Simulation summary

Compound  Symmetry  Case  Method  Remark  Result  experiment
AgAl5Te8  P-42m  electrons  HSE06 + spin-orbit coupling  -  peak τ-scaled power factor σS²/τ at 300 K under the constraint abs(S) ≥ 100 μV K⁻¹ 12 ×10¹⁰ W/(m K² s)  -
CuS2O6F2  P-1  -  r2SCAN+rVV10 shifted to the HSE06 gap  -  refractive index n (λ → ∞) 1.56; ε_inf 2.44; real part of the complex refractive index at 589 nm 1.57; birefringence in the long-wavelength limit 0.106; optical birefringence at 589 nm 0.117; νd 56  -
TaPt2Si3  -  (010) surface slab, ~9 Å thick, indexed on the ordered crystal's axes, outermost Ta replaced by V  r2SCAN meta-GGA  -  work function Φ 4.24 eV  -
orthorhombic tungsten(VI) oxide  Pbcn  -  r2SCAN + spin-orbit coupling  -  r2SCAN Eg w/ SOC 1.94 eV  WO3 (P21/c): band gap = 2.8 eV (approximate)
HfSSe  C2/m  sheet, 5 layers  r2SCAN+D3(BJ)  -  energy of cleavage 0.34 J m-2  -
C4H14Br2N2  P21/c  -  r2SCAN+rVV10  -  energy above the ground-state hull 60 meV per atom; E_coh 3.81 eV per atom; crystal density 1.91 g/cm^3  -
BiTiRuO6  P312  -  r2SCAN and HSE06  signs depend on the cell's orientation  piezoelectric stress constant (e14) -0.57 C m⁻²; piezoelectric stress constant (e22) 0.74 C m⁻²  -
CsAgPaSe4  P21/m  -  r2SCAN+rVV10  -  plasma frequency 2.28 eV; square root of the mean-square Fermi velocity 6.88 ×10⁵ m/s; interconnect figure of merit ρλ 66.0 ×10⁻¹⁶ Ω m²; ωp,min 0.03 eV; maximum plasma frequency 3.95 eV; ρλ product along the best axis 22.0 ×10⁻¹⁶ Ω m²  -
TiTa2Nb  F-43m  -  r2SCAN meta-GGA  -  lightness in the CIE L*a*b* color space 73; CIE a* 4; b* -2; CIELAB chroma C* 5  -
Si5Ge3  P1  -  DFT (PBEsol)  -  volume per atom 18.9 Å3/atom  -
Ba2CaTe3  Fddd  -  r2SCAN+rVV10  -  electric field gradient Vzz at Ca 0.27 ×10²¹ V/m²; EFG asymmetry (Ca) 0.38; magnitude of the Ca quadrupole coupling constant 0.269 MHz; maximum calcium nuclear quadrupole resonance (NQR) frequency 0.057 MHz  -
Ba2AuGe  Cmcm  -  r2SCAN meta-GGA  -  single-crystal elastic constant C11 58.0 GPa; single-crystal elastic constant C12 19.4 GPa; single-crystal elastic constant C13 24.8 GPa; single-crystal elastic constant C22 29.2 GPa; single-crystal elastic constant C23 14.5 GPa; single-crystal elastic constant C33 50.4 GPa  -
Ba7Ru8O24  Pm-3m  -  r2SCAN meta-GGA  the magnetic order is undecided  net spin moment 0.48 μB per atom  -
Mg2Hg3SSe4  R3m  -  BEEF-vdW  -  E_form -0.57 eV per atom  -
Rb2NaMnO4  P21/m  -  r2SCAN+U and HSE06  -  ε(0) 7.7  -
Sr2OIF  Cmme  -  r2SCAN+rVV10 shifted to the HSE06 gap  -  energy at which direct absorption first reaches 1 per micrometre 4.42 eV; calculated onset–gap separation (E_onset − E_gap) 0.16 eV; energy at which direct absorption first reaches 10 per micrometre 5.70 eV; direct optical absorption coefficient α at λ = 589 nm 0.00 per μm; ideal solar cell efficiency η (thickness L = 0.5 μm, direct absorption) 0.0 %  -
SrFeOS  P21/m  -  r2SCAN meta-GGA  -  Fe 3d orbital occupancy per atom 6.3; occupied Fe 3d band center relative to the valence band maximum -3.19 eV; O 2p orbital occupancy per atom 5.2; occupied O 2p band center relative to the valence band maximum -4.83 eV; S 3p orbital occupancy per atom 5.3; occupied S 3p band center relative to the valence band maximum -3.28 eV  -
Ga16W2O24Se3S  Pm  -  HSE06+D3  -  volume per atom 11.6 Å3/atom  -
C15 ZrCr2  -  -  optB88-vdW  -  local spin moment on Cr 0.00 μ_B  -
NiV2S4  C2/m  -  r2SCAN + spin-orbit coupling  -  m_orb(Ni) for M ∥ b 0.068 μ_B; m_orb(V) for M ∥ b -0.016 μ_B  -
PdTeO3  P21/m  +1% biaxial strain in the (001) plane  evGW0@PBEsol  -  E_onset (α = 10 μm⁻¹) 2.938 eV; R(589 nm) 18.61 %; real part of the complex refractive index at 589 nm 2.517; extinction coefficient at 589 nm 0.008; real part of the complex refractive index at 193 nm 2.202; extinction coefficient at 193 nm 1.241  -
Pd2AgGa2  P4/mbm  -  r2SCAN meta-GGA  -  B0 141 GPa  -
P-4m2 InGaSb2(100) [zincblende (110)] on F-43m InSb(110)  -  -  r2SCAN+rVV10  -  work of separation 1.16 J m-2; distance between the closest film and substrate atoms 2.67 angstrom; interface dipole Δ 0.11 eV  -
Ba3Ge2N2  P21/m  -  r2SCAN + spin-orbit coupling  The undoped crystal's own electrons and holes change the coefficient by 10 μV/K or more up to 10²¹ per cm³ at 300 K, up to 10²¹ at 600 K and up to 10²¹ at 900 K, and the second set's often at heavier doping and lower temperature too. Those values, of which some even have their sign reversed, hang on the overlap, and on giving electrons and holes the same relaxation time. r2SCAN can close a real gap. HSE06 gives these bands no gap  undoped conductivity σ divided by scattering time τ at 300 K 79 ×10¹⁸ per Ω m s; undoped conductivity σ divided by scattering time τ at 600 K 79 ×10¹⁸ per Ω m s; undoped conductivity σ divided by scattering time τ at 900 K 78 ×10¹⁸ per Ω m s  -